Simulation summary

| formula | symmetry | method | result |
|---|---|---|---|
| TaNb2AsO10 | Pm | RPBE | volume of the conventional unit cell (Z = 1) 223.1 Å³ |
| TlSbO3 | P-31c | DFT (r2SCAN) | unit cell volume 365.8 Å³; number of atoms in the cell 20 |